{"compound": "Pb3CdI8", "space_group": "R-3m", "method": "r2SCAN+rVV10", "conventional cell volume (hexagonal axes) [Å³]": 1458, "number of formula units Z": 3}